Computed values

AgCuIn2S4 [I-42m] | r2SCAN meta-GGA | cell volume (16 atoms): 364.5 Å³
HfFeCu2 [R3m] | r2SCAN meta-GGA | cell volume (hexagonal axes, Z = 9): 496.4 Å³